Simulation summary

We ran DFT (r2SCAN) on BiF₆Tl in P3̄1c and found that its hole mass (in the ab plane) is 3.0 m_e and its hole mass (along c) is 1.2 m_e. We ran r2SCAN+U on Nd₂NiO₄ in I4/mmm and found that its hole mass (in the ab plane) is 0.65 m_e. When BaCdO₄Sr₂ in Cmcm is calculated with DFT (r2SCAN), the hole mass (along a) is 3.6 m_e, the hole mass (along c) is 16 m_e and the hole mass (along b) is 23 m_e. When Sr2AgFe2N3 in C2/c is calculated with DFT (r2SCAN), the hole mass (at 3° from [10−1]) is 0.69 m_e, the hole mass (along b) is 4.3 m_e and the hole mass (at 3° from [101]) is 7.9 m_e. We ran DFT (r2SCAN) on AsHNa₂ in I4mm and found that its hole mass (in the ab plane) is 1.5 m_e and its hole mass (along c) is 1.4 m_e. When NbS₄Ta in Pm is calculated with r2SCAN+rVV10, the hole mass (at 3° from a) is 1.8 m_e, the hole mass (along b) is 1.9 m_e and the hole mass (at 3° from the normal to the ab plane) is 5.4 m_e. We ran r2SCAN+U on Na2VCl6 in P21/c and found that its hole mass (at 4° from a) is 4.3 m_e, its hole mass (along b) is 8.9 m_e and its hole mass (at 4° from the normal to the ab plane) is 27 m_e. When BiCr3(BO3)4 in R32 is calculated with r2SCAN+U, the hole mass (in the ab plane) is 1.7 m_e and the hole mass (along c) is 1.4 m_e. We ran DFT (r2SCAN) on Ag₃Br₂F₆Sb in C2/m and found that its hole mass (at 10° from the normal to the ab plane) is 1.1 m_e, its hole mass (along b) is 1.1 m_e and its hole mass (at 10° from a) is 3.0 m_e. When Ga₂MgTe₄ in I4̄ is calculated with r2SCAN+rVV10, the hole mass (in the ab plane) is 0.83 m_e and the hole mass (along c) is 0.80 m_e. We ran r2SCAN+rVV10 on Ba8As5Cl in I-4 and found that its hole mass (in the ab plane) is 1.2 m_e and its hole mass (along c) is 0.87 m_e. When ClHgO₄Re in C2/m is calculated with r2SCAN+rVV10, the hole mass (at 4° from c) is 1.3 m_e and the hole mass (at 4° from the normal to the bc plane) is 11 m_e. We ran r2SCAN+rVV10 on GeLiS₃Sc in P2₁/m and found that its hole mass (at 2° from c) is 1.0 m_e, its hole mass (along b) is 1.1 m_e and its hole mass (at 2° from the normal to the bc plane) is 10 m_e. We ran DFT (r2SCAN) on AgCuO₄Y₂ in P6̄m2 and found that its hole mass (in the ab plane) is 2.3 m_e. We ran r2SCAN+rVV10 on AgNpRbTe₃ in Cmcm and found that its hole mass (along a) is 0.71 m_e, its hole mass (along c) is 2.8 m_e and its hole mass (along b) is 38 m_e. We ran r2SCAN+rVV10 on Ge₂Na₆Se₇ in C2/c and found that its hole mass (at 19° from [10−1]) is 1.1 m_e, its hole mass (at 10° from [101]) is 10 m_e and its hole mass (along b) is 10 m_e. We ran r2SCAN+rVV10 on O₁₃Te₅Y₂ in P1̄ and found that its hole mass (at 9° from [101]) is 1.3 m_e, its hole mass (at 9° from the normal to the ac plane) is 4.5 m_e and its hole mass (at 22° from [10−1]) is 5.8 m_e. When Mg₂N₄ReSr in Pmn2₁ is calculated with DFT (r2SCAN), the hole mass (along c) is 3.1 m_e, the hole mass (along a) is 4.1 m_e and the hole mass (along b) is 7.5 m_e. When CdK₂P₂Sr in Pmc2₁ is calculated with r2SCAN+rVV10, the hole mass (along a) is 0.74 m_e, the hole mass (along c) is 0.98 m_e and the hole mass (along b) is 31 m_e. We ran DFT (r2SCAN) on K₂NaO₃Sc in Cmme and found that its hole mass (along b) is 4.2 m_e, its hole mass (along c) is 16 m_e and its hole mass (along a) is 20 m_e. We ran DFT (r2SCAN) on Li₂Na₂O₄Pb in C2/m and found that its hole mass (normal to the ab plane) is 2.1 m_e, its hole mass (along b) is 3.6 m_e and its hole mass (along a) is 18 m_e. We ran DFT (r2SCAN) on LaBi7Ti6O24 in P1 and found that its hole mass (at 3° from b) is 2.5 m_e and its hole mass (at 3° from a) is 13 m_e. We ran r2SCAN+rVV10 on Cl₆CuMgRb in C2 and found that its hole mass (at 6° from a) is 5.4 m_e and its hole mass (along b) is 6.1 m_e. When BaH₂O in P4/nmm is calculated with DFT (r2SCAN), the hole mass (in the ab plane) is 5.1 m_e and the hole mass (along c) is 8.0 m_e. We ran r2SCAN+rVV10 on C₁₄H₁₄BrFO in P1 and found that its hole mass (at 4° from a) is 4.0 m_e and its hole mass (at 12° from b) is 8.5 m_e. We ran DFT (r2SCAN) on Bi₂K₃O₁₂V₃ in C2/c and found that its hole mass (at 4° from c) is 1.8 m_e, its hole mass (at 4° from the normal to the bc plane) is 6.9 m_e and its hole mass (along b) is 8.9 m_e. We ran DFT (r2SCAN) on F₇PaPb in P2₁/m and found that its hole mass (along b) is 0.93 m_e, its hole mass (at 3° from [101]) is 1.1 m_e and its hole mass (at 21° from [10−1]) is 2.3 m_e. When In3MoO7 in P21 is calculated with r2SCAN+U, the hole mass (along b) is 2.6 m_e, the hole mass (at 3° from the normal to the ab plane) is 7.6 m_e and the hole mass (at 3° from a) is 20 m_e. We ran r2SCAN+rVV10 on Cl₄Pb in C2/c and found that its hole mass (at 15° from [101]) is 2.7 m_e, its hole mass (along b) is 3.0 m_e and its hole mass (at 6° from [10−1]) is 3.7 m_e. When Ca2BeGe2O7 in P-421m is calculated with DFT (r2SCAN), the hole mass (in the ab plane) is 3.1 m_e and the hole mass (along c) is 21 m_e. We ran r2SCAN+rVV10 on C₁₅H₁₀BrClO₃ in P1̄ and found that its hole mass (at 12° from [1−11]) is 4.8 m_e and its hole mass (at 3° from a) is 7.7 m_e. We ran r2SCAN+U on CsCrW2O8 in P-3m1 and found that its hole mass (in the ab plane) is 3.3 m_e.